With DFT (PBEsol), we obtain for monoclinic Zn3Al (space group No. 12) a lowest optical phonon at the zone centre (negative if imaginary) of 82.68 cm⁻¹.
Calculations on orthorhombic Er2Cu2O5 (space group No. 33) with r2SCAN+U yield a formation energy of -2.60 eV per atom.